First-principles data

tantalum sulfide Ta3S2 (Aem2, #39) / DFT (r2SCAN) / partial DOS of Ta 5d states at E_F per eV and Ta atom 0.10 / partial DOS of S 3p states at E_F per eV and S atom 0.014
platinum rhodium selenide PtRhSe4 (P2/m, #10) / r2SCAN+rVV10 / average imaginary part of the interband relative permittivity (800–2500 nm) 21
junction between YScO3 and K0.5Na0.5Ta0.25Nb0.75O3 grown on YScO3(001) / a dielectric-dependent hybrid with spin–orbit coupling (remark: this method failed a lab check: barrier for electrons) / conduction band offset E_c(K0.5Na0.5Ta0.25Nb0.75O3) − E_c(YScO3) -3.482 eV
scandium indium manganese selenide ScInMnSe3 (Cmcm, #63), (110)-oriented surface, slab thickness = 3.7 Å / DFT (PBEsol) (remark: not the ground state) / magnetization M 0.80 μB/atom
cadmium zinc oxide CdZnO2 (P-4m2, #115) / r2SCAN with spin–orbit coupling (remark: The undoped crystal's own electrons and holes change the coefficient by 10 μV/K or more up to 10¹⁹ per cm³ at 600 K and up to 10²⁰ at 900 K, and the second set's often at heavier doping and lower temperature too. Those values, of which some even have their sign reversed, hang on the gap, and on giving electrons and holes the same relaxation time. r2SCAN usually makes a gap too narrow. HSE06 gives these bands a gap of 1.44 eV) / undoped thermopower at 300 K with ∇T along a -498 μV/K / undoped thermopower at 600 K with ∇T along a -241 μV/K / undoped thermopower at 900 K with ∇T along a -161 μV/K / thermoelectric power of the undoped crystal parallel to the c axis at 300 K -494 μV/K / thermoelectric power of the undoped crystal parallel to the c axis at 600 K -230 μV/K / thermoelectric power of the undoped crystal parallel to the c axis at 900 K -152 μV/K
silver gold fluoride AgAuF6 (P312, #149) / DFT (r2SCAN) / ordinary index of refraction n_o (E ⊥ c) 2.844 / refractive index for light polarized along the c axis 3.480
GeGaSbSe (P3m1, #156) / EV93 / m_h* (harmonic average over directions) 0.288 m_e
magnesium indium sulfide (MgIn2S4) (Fd-3m, #227) / DFT (r2SCAN) / energy above the convex hull 0.0 meV per atom / atomization energy per atom 3.66 eV/atom / volumetric mass density 4.03 g/cm³ [observed: density 4.132 g/cm³ (spinel, X-ray density)]
manganese aluminum tantalum oxide MnAlTaO6 (P4_2nm, #102) / hybrid DFT (HSE06) / E (HSE06) 351 GPa / modulus of rigidity from HSE06 139 GPa / bulk modulus K at the HSE06 level 246 GPa / specific stiffness (E/ρ) 52.3 GPa cm³/g
Sc2(SeO3)2(SeO4) (P2_1/c, #14), hole-type charge carriers / r2SCAN with spin–orbit coupling (remark: The holes are so heavy that they may hop rather than move in bands, which the calculation assumes) / Seebeck coefficient S at T = 600 K and doping concentration 1e+18 cm⁻³ 746 μV/K / Seebeck coefficient S at T = 600 K and doping concentration 1e+19 cm⁻³ 548 μV/K / Seebeck coefficient S at T = 600 K and doping concentration 1e+20 cm⁻³ 349 μV/K / Seebeck coefficient S at T = 600 K and doping concentration 1e+21 cm⁻³ 148 μV/K
magnesium mercury sulfide MgHg2S3 (Cmc2_1, #36) / r2SCAN+rVV10 and r2SCAN / C11 81.6 GPa / C12 52.4 GPa / C13 45.6 GPa / C22 82.1 GPa / C23 46.9 GPa / C33 96.0 GPa
lanthanum tin silicide La4Sn2Si (C2/m, #12) / DFT (r2SCAN) / Fermi-level DOS including spin-orbit effects 0.49 per eV per atom
cesium zinc hydride CsZnH3 (P2_1/c, #14) / DFT (r2SCAN) / d_NN(Zn–H) 1.60 Å / d_NN(Cs–H) 3.10 Å
AuGeP (C2, #5) / DFT (r2SCAN) / highest thickness-shear piezoelectric coupling K² 0.4 % / maximum clamped-film piezoelectric constant e_31,f 0.30 C/m2 / highest figure of merit for piezoelectric energy harvesting 0.4 GPa
Cu3(TeO3)Cl3 (P-1, #2) / DFT (r2SCAN) / calculated VBM–CBM gap 0.42 eV
potassium nickel lead oxide K2NiPbO4 (P2/m, #10), alternating spin-up and spin-down (100) planes / DFT (r2SCAN) / calculated VBM–CBM gap 1.24 eV
HfGeTe4(010)/cubic GaN(110) heterostructure / r2SCAN+rVV10 with HSE06 band edges / valence band offset E_v(HfGeTe4) − E_v(GaN) 1.80 eV / conduction band offset E_c(HfGeTe4) − E_c(GaN) -0.55 eV
sodium titanium chloride Na3TiCl7 (Cm, #8) / hybrid DFT (HSE06) / calculated VBM–CBM gap 2.65 eV
MnFe2Rh3 (P4/mmm) / r2SCAN with spin–orbit coupling / magnetocrystalline anisotropy coefficient -0.18 MJ/m³ / MAE -0.030 meV per magnetic atom / spin magnetization 1.96 T
MgCo3Al2 intermetallic, (110) thin film, thickness of about 8 Å, with substitution of the outermost Al by In / DFT (PBEsol) / vacuum work function 4.18 eV
chalcopyrite BeSnP2, temperature: 600 K / DFT (r2SCAN) / κ_lat (a axis) 16 W/mK / b-axis lattice thermal conductivity 16 W/mK / lattice thermal conductivity along [001] 14 W/mK
strontium zinc arsenide SrZn2As2 (I4/mmm, #139) / PBEsol+D3 (remark: doubtful: it includes the strain energy of another functional's geometry) / enthalpy of formation -0.59 eV/atom
hafnium oxide (HfO2) (Pca2_1, #29), fluorine substitutional on oxygen complexed with an oxygen self-interstitial / DFT (r2SCAN) (remark: the host may rearrange around F_O–O_i(+1)) / binding energy for F_O (q = +1) + O_i (q = 0) ⇌ (F_O-O_i) (q = +1) (isolated defects minus complex) 0.15 eV
palladium silver antimonide Pd5Ag2Sb (I4/mmm, #139) / DFT (r2SCAN) / average QTAIM atomic volume of Pd 16.0 Å^3 / average QTAIM atomic volume of Ag 16.0 Å^3 / average QTAIM atomic volume of Sb 16.7 Å^3